La3MoO6 (R-3) | r²SCAN+U | volume of the conventional unit cell (hexagonal axes) 991.2 Å³ | number of formula units Z 6 | volume per atom 16.52 Å³
AlB2-type YB2 (P6/mmm) | MACE-MPA-0 (machine-learned potential) | volume of the unit cell (3 atoms) 35.85 Å³